DFT results

Within r²SCAN, trigonal Nb10Ge7 (P-31m, #162) is found to have a formation energy of -0.5 eV/atom.